{"compound": "Ba₃Be₃As₂PH₃", "space_group": "R3", "method": "HSE", "unit cell volume (hexagonal axes, 36 atoms) [Å³]": 644.0, "volume per atom [Å³]": 17.89}
{"compound": "Sc₂SnP", "space_group": "P6₃/mmc", "method": "r²SCAN", "volume of the conventional unit cell (8 atoms) [Å³]": 173.7, "volume per atom [Å³]": 21.71}
{"compound": "InGaAsSb", "space_group": "Pmm2", "method": "PET-OMat-S (machine-learned potential)", "conventional cell volume [Å³]": 119.5, "number of formula units Z": 1}
{"compound": "ZrPtSe2Te2", "space_group": "Cm", "method": "rVV10", "volume of the conventional unit cell [Å³]": 318.4, "number of atoms in the cell": 12, "volume per atom [Å³]": 26.54}
{"compound": "TaNbWMo", "space_group": "P4/nmm", "method": "PET-OMat-S (machine-learned potential)", "cell volume V [Å³]": 136.0, "number of formula units Z": 2, "volume per atom [Å³]": 17.00}
{"compound": "BaGa₂O₄ (barium gallate)", "space_group": "Ama2", "method": "r²SCAN", "volume of the unit cell (Z = 4) [Å³]": 441.8}
{"compound": "Ti₂V", "space_group": "P3̄m1", "method": "r²SCAN", "cell volume [Å³]": 47.23, "number of atoms in the cell": 3}
{"compound": "BaMgO₂", "space_group": "P4/nmm", "method": "SevenNet-l3i5 (machine-learned potential)", "conventional cell volume (Z = 2) [Å³]": 125.9}
{"compound": "Mg₂ZnSTe₂", "space_group": "P3m1", "method": "PET-OMAD-S (machine-learned potential)", "cell volume V [Å³]": 167.8, "number of atoms in the cell": 6, "volume per atom [Å³]": 27.96}
{"compound": "LiS", "space_group": "P-1", "method": "AM05", "unit cell volume (4 atoms) [Å³]": 71.09}
{"compound": "ordered In₀.₂₅Al₀.₇₅N", "space_group": "P2₁", "method": "r²SCAN", "unit cell volume (64 atoms) [Å³]": 736.0, "volume per atom [Å³]": 11.50}
{"compound": "InAl2Sb3", "space_group": "Imm2", "method": "GGA-PBEsol", "unit cell volume [Å³]": 371.5, "number of formula units Z": 2}
{"compound": "NH₅P₂", "space_group": "C2/c", "method": "r²SCAN+D4", "volume of the conventional unit cell [Å³]": 376.3, "number of formula units Z": 4}
{"compound": "Tl3GeF7", "space_group": "P4/mbm", "method": "GGA-PBEsol", "unit cell volume (Z = 2) [Å³]": 373.7, "volume per atom [Å³]": 16.99}
{"compound": "HfC₂", "space_group": "P6/mmm", "method": "HISS", "cell volume V (3 atoms) [Å³]": 28.08}
{"compound": "ScFe₂Co₃", "space_group": "R3m", "method": "r²SCAN", "volume of the conventional unit cell (hexagonal axes, Z = 3) [Å³]": 231.5, "volume per atom [Å³]": 12.86}